First-principles data

DFT (PBE) run on rock salt lead monosulfide, (001) biaxial strain, ε = +2.25% finished: wavenumber of the lowest-lying optical phonon at the Brillouin zone centre (negative if imaginary) = -61.38 cm⁻¹